Computed values

Calculations on Ba8 Ir1 Rh2 (C2/m) with r2SCAN+rVV10 yield a net spin moment μS from a spin-orbit calculation of 0.26 μB per formula unit.
With r2SCAN + SOC, we obtain for RbAsSeO6 (P312) a r2SCAN+SOC band gap of 3.56 eV.